Calculated properties

At the r2SCAN, for one domain at 0 K level, YMg3Al5Si3N12 in P1 shows an unsigned longitudinal piezoelectric modulus d in the c direction of 7.5 pC/N.
At the r2SCAN+rVV10, for one domain at 0 K level, As1 K1 P2 S6 in P21 shows an unsigned longitudinal piezoelectric modulus d in the c direction of 0.0 pC/N.
According to r2SCAN, for one domain at 0 K, F6 Ge1 Rb2 in P63mc has an unsigned longitudinal piezoelectric modulus d in the c direction of 1.1 pC/N.
At the r2SCAN, for one domain at 0 K level, Ba1 Nb2 O6 in P4 shows an unsigned longitudinal piezoelectric modulus d in the c direction of 38.1 pC/N.
At the r2SCAN, for one domain at 0 K level, Na3 Nb1 O4 in Pmn21 shows an unsigned longitudinal piezoelectric modulus d in the c direction of 50.0 pC/N.
According to r2SCAN+rVV10, for one domain at 0 K, wurtzite MgTe in P63mc has an unsigned longitudinal piezoelectric modulus d in the c direction of 7.3 pC/N.
At the r2SCAN, for one domain at 0 K level, Li3 Na5 Nb8 O24 in R3 shows an unsigned longitudinal piezoelectric modulus d in the c direction of 13.0 pC/N.
At the r2SCAN, for one domain at 0 K level, Cd3 Cs1 K1 O4 in Cm shows an unsigned longitudinal piezoelectric modulus d in the c direction of 3.5 pC/N.